{"formula": "CoRhAsO6", "sg": "No. 163", "case": "at a temperature of 300 K", "xc": "r2SCAN+U", "size of cubic forces relative to harmonic forces in per cent for classical thermal motion": 12, "percentage contribution of four-phonon processes to the scattering of heat-carrying phonons": 4, "percentage of lattice thermal conductivity from wave-like tunnelling": 2}
{"formula": "Rb3EuSb2O6", "sg": "P-3m1", "xc": "HSE06", "computed minimum direct band gap [eV]": 2.79}
{"formula": "Si (110) contacted by WSi2, with Cl segregated at the interface", "xc": "r2SCAN", "areal energy density of the interface [J m⁻²]": 1.51}
{"formula": "Tl2U3SbO12", "sg": "No. 12", "xc": "HSE06", "largest absolute integrated magnetization in any U atomic sphere [μ_B]": 0.87}